Simulation summary

compound  space group  case  functional  site-averaged isomer shift δIS (rel. to SmPd3 source) [mm/s]
Gd2PdSi3  P6/mmm  155Gd Mössbauer spectrum  r2SCAN  0.55